First-principles data

IrCoCu2Al6 in P3m1, +4.5% shear strain between [0001] and [1-100]; PBEsol+DMFT; linear specific heat coefficient γ 5.79 mJ/(mol K²)
Heusler TiFe2Sn in Fm-3m; PBEsol+DMFT; linear specific heat coefficient γ 1.284 mJ/(mol K²)
CoPd in Pmma, (001) biaxial strain, ε = +1.5%; PBEsol+DMFT; linear specific heat coefficient γ 81.38 mJ/(mol K²)
RuPtZnAl in F-43m; PBEsol+DMFT; linear specific heat coefficient γ 2.972 mJ/(mol K²)
RuCo<sub>8</sub> in I4/mmm; PBEsol+DMFT; linear specific heat coefficient γ 96.93 mJ/(mol K²)
Rh<sub>4</sub>Co<sub>2</sub>Al<sub>3</sub>Pt<sub>3</sub> in Cmmm, (2,2) superlattice; PBEsol+DMFT; linear specific heat coefficient γ 77.39 mJ/(mol K²)
WCo<sub>2</sub>Zn in P4/mmm; PBEsol+DMFT; linear specific heat coefficient γ 8.784 mJ/(mol K²)
CoWP<sub>2</sub> in P6<sub>3</sub>/mmc; PBEsol+DMFT; linear specific heat coefficient γ 5.852 mJ/(mol K²)
Ta2CrFe in P4/mmm; PBEsol+DMFT; linear specific heat coefficient γ 9.452 mJ/(mol K²)
Mo2C in P-31m; PBEsol+DMFT; linear specific heat coefficient γ 5.439 mJ/(mol K²) [expt.: Mo2C (alpha-Mo2C, orthorhombic, Pbcn): Sommerfeld coefficient = 6.81 mJ/(mol K²) (polycrystal, nominal composition Mo0.65C0.35, calorimetry)]
CoRhAs2 in P21/m, (010) surface, 7.0 Å film; PBEsol+DMFT; linear specific heat coefficient γ 11.760 mJ/(mol K²)
GaVSe<sub>4</sub> in P1; PBEsol+DMFT; linear specific heat coefficient γ 9.684 mJ/(mol K²)
CrB-type niobium monoboride (NbB) in Cmcm; PBEsol+DMFT; linear specific heat coefficient γ 1.262 mJ/(mol K²) [expt.: Sommerfeld coefficient = 1.39 mJ/(mol K²) (traces of Nb3B2)]
TiAu<sub>2</sub>Al(110) slab in P4/mmm, 6.5 Å thick film; PBEsol+DMFT; linear specific heat coefficient γ 15.836 mJ/(mol K²)
TaAlCo3Cu in R3m; PBEsol+DMFT; linear specific heat coefficient γ 27.126 mJ/(mol K²)
HfNb<sub>2</sub>VN<sub>4</sub> in P3m1; PBEsol+DMFT; linear specific heat coefficient γ 4.536 mJ/(mol K²)